Computed values

B19 VPt (Pmma, orthorhombic), +2.4% axial strain in the [100] direction / MACE-MPA-0 (machine-learned potential) / energy relative to the unstrained cell: 7.616 meV/atom / uniaxial stress, positive in tension: 7.008 GPa
Mg3WO6 (R-3), N on O's site, site 18f at 0.02 0.19 0.89, in the growth that favours it most / r2SCAN with HSE06 band edges (remark: further charges may be stable) / formation energy with Fermi level at valence band top (charge +3): -1.46 eV / formation energy with Fermi level at valence band top (charge +2): -0.66 eV / formation energy with Fermi level at valence band top (charge +1): 1.13 eV / formation energy with Fermi level at valence band top (charge 0): 3.07 eV / formation energy with Fermi level at valence band top (charge -1): 4.83 eV
orthorhombic ScZnGa (Imm2, orthorhombic) / r²SCAN / elastic constant (C11): 204 GPa / elastic constant (C12): 50.3 GPa / elastic constant (C13): 48.1 GPa / elastic constant (C22): 128 GPa / elastic constant (C23): 43.4 GPa / elastic constant (C33): 185 GPa
SrMg2(PO4)2 (P-3) / r²SCAN / mean electron effective mass: 0.52 m_e
trigonal W2MnSe4Te2 (P3m1, trigonal) / optB88-vdW (remark: not the ground state) / net magnetic moment: 0.17 μB/atom
orthorhombic ZrNb2Ru5B2 (Cmmm, orthorhombic) / r²SCAN / formation energy: -0.61 eV/atom
CoNi2Ga3 (P4/mmm), at 8 GPa / r²SCAN / lowest optical phonon at the zone centre (negative if imaginary): 120.6 cm⁻¹
tetragonal NaAlI4 (I-4, tetragonal) / PET-OMAD-S+D3(BJ) (machine-learned potential) / lowest optical phonon at the zone centre (negative if imaginary): 20.69 cm⁻¹
monoclinic Ag3SnCl7 (Cm, monoclinic) / HSE06 / calculated band gap: 2.34 eV
tetragonal CoNi15Zn4 (P4/mmm, tetragonal) / r²SCAN / magnetisation: 0.54 T / spin polarisation at Fermi level: -55 %
Ca2ZnPtO6 (P21/c) / r²SCAN / states at the Fermi level per eV per atom of its element (Ca 3d): 0.055 / states at the Fermi level per eV per atom of its element (Zn 3d): 0.082 / states at the Fermi level per eV per atom of its element (Pt 5d): 1.33 / states at the Fermi level per eV per atom of its element (O 2p): 0.43
tetragonal HfV2WO10 (P4, tetragonal) / PET-MAD-S 1.6 (machine-learned potential) / elastic constant C44: 39.23 GPa / Poisson's ratio (Hill average): 0.215 / longitudinal speed of sound in a polycrystal: 5.114 km/s / transverse speed of sound in a polycrystal: 3.080 km/s / elastic Debye temperature: 429.0 K
trigonal KBaGa (P-3m1, trigonal), wavelength: 633, thickness: 10 / PBEsol, for the best-conducting or the mean polarisation (remark: above a zero of ε1 at 1.30 eV that is too damped to count) / energy of the lowest plasmon for the best-conducting or the mean polarisation: 7.43 eV
cubic SrCa3BiTe3 (Pm-3m, cubic) / r²SCAN / bulk modulus: 36 GPa
orthorhombic LuPdGe (Imm2, orthorhombic) / r²SCAN / plasma frequency: 3.14 eV / rms Fermi velocity: 4.52 ×10⁵ m/s / resistivity times mean free path: 25.9 ×10⁻¹⁶ Ω m² / lowest plasma frequency: 2.19 eV / highest plasma frequency: 4.08 eV / resistivity times mean free path along best axis: 14.4 ×10⁻¹⁶ Ω m²
RbBiMnI6 (P312) / r2SCAN+U+rVV10 / band centre from the valence band top (filled shells, Mn 3d): -3.52 eV / electrons per atom (filled shells, I 5p): 5.4 / band centre from the valence band top (filled shells, I 5p): -1.28 eV
cubic MgLa3O (Pm-3m, cubic) / WC (remark: doubtful: it includes the strain energy of another functional's geometry) / formation energy: -1.25 eV/atom
orthorhombic La3Mg4Ge4 (Immm, orthorhombic) / r²SCAN / field gradient Vzz (Mg): -0.80 ×10²¹ V/m² / field gradient's asymmetry (Mg): 0.18 / quadrupole coupling size (Mg): 3.83 MHz / highest NQR line (Mg): 1.14 MHz
rhombohedral Mg3Ni7B2 (R-3m, rhombohedral) / r²SCAN / elastic constant (C11): 243 GPa / elastic constant (C12): 91.7 GPa / elastic constant (C13): 89.4 GPa / elastic constant (C33): 291 GPa / elastic constant (C44): 57.0 GPa / elastic constant (C14): 3.6 GPa
Cd4TeS7 (R3) / r2SCAN+rVV10 / shear modulus: 24 GPa / Young's modulus: 64 GPa
cubic Ba4Ga6O12S (I-43m, cubic) / r²SCAN / mean electron effective mass: 0.42 m_e
monoclinic HfO2, (Sr_Hf + Si_Hf) complex / r²SCAN (remark: some electrons of Si_Hf–Sr_Hf(-4) may be the host's own; some electrons of Si_Hf(-2) may be the host's own) / binding energy (positive if they attract) (Si_Hf(-2) + Sr_Hf(-2) → Si_Hf–Sr_Hf(-4)): -0.23 eV
tetragonal Mg3Pt2Au (P4/mmm, tetragonal) / r²SCAN / shear modulus: 50.1 GPa / Young's modulus: 132 GPa / Poisson ratio: 0.31 / density: 11.3 g/cm³ / hydrostatic bulk modulus: 118 GPa / universal anisotropy index: 1.2
Ba2CuMgMn2F14 (P-1) / r2SCAN+U / formation energy: -3.25 eV/atom